Simulation summary

Formula  Symmetry  Functional  Result
Mg4CdS5  No. 160  MACE-MPA-0 (machine-learned potential)  cell volume (hexagonal axes) 714.1 Å³; number of formula units Z 3
BaOCl  C2/m  r2SCAN+D3(BJ)  cell volume 284.7 Å³; number of atoms in the cell 12
In2K3Cl5  No. 139  PET-OMat-S (machine-learned potential)  cell volume (Z = 2) 659.9 Å³
Ti2ZrHfO8  No. 21  SevenNet-0 (machine-learned potential)  cell volume 316.4 Å³; number of formula units Z 2; volume per atom 13.18 Å³